Computed values

Zr2NbC3 (zirconium niobium carbide) (space group Pnma)
functional: DFT-r2SCAN
magnetic moment per formula unit: 0.00 μB

intermetallic ScFe5 (space group P6/mmm)
functional: DFT-PBE
remark: another spin order may be lower
magnetic moment per formula unit: 9.12 μB

CrP4 (chromium tetraphosphide) (space group C2/c)
functional: MS2
remark: in its own antiferromagnetic order
magnetic moment per formula unit: 0.00 μB

PuGe3 (space group Pm-3m)
functional: DFT-r2SCAN
remark: not the ground state
magnetic moment per formula unit: 4.95 μB

OsO2Cl (space group P4/mmm)
functional: DFT-PBEsol
magnetic moment per formula unit: 0.00 μB

Zr2SnGeTe2 (space group P4/nmm)
functional: DFT-r2SCAN
magnetic moment per formula unit: 0.00 μB

Ca3Mn2Bi2Te2 (calcium manganese bismuth telluride) (space group R-3m)
functional: DFT-r2SCAN
magnetic moment per formula unit: 0.00 μB

CuIrS2 (copper iridium sulfide) (space group Pnma)
functional: DFT-r2SCAN
magnetic moment per formula unit: 0.00 μB

YFe (space group R-3m)
functional: DFT-r2SCAN
magnetic moment per formula unit: 1.67 μB

CaGeSe2 (space group R-3m)
functional: r²SCAN+rVV10
magnetic moment per formula unit: 0.00 μB

Bi2Mn2O7 (space group Fd-3m)
functional: DFT-r2SCAN
magnetic moment per formula unit: 0.00 μB

BiCuCl4 (space group P21/c)
functional: DFT-r2SCAN
magnetic moment per formula unit: 0.00 μB

intermetallic MnPt4Ni3 (space group I4/mmm)
functional: DFT-r2SCAN
magnetic moment per formula unit: 7.71 μB

InGeSe (space group P-3m1)
functional: HSE06+D3
magnetic moment per formula unit: 0.00 μB

U2CoPtGe (uranium cobalt platinum germanide) (space group Pmc21)
functional: DFT-PBEsol
remark: another spin order may be lower
magnetic moment per formula unit: 0.97 μB

CaPbF6 (calcium hexafluoroplumbate(IV)) (space group Cmcm)
functional: DFT-HSE06
magnetic moment per formula unit: 0.00 μB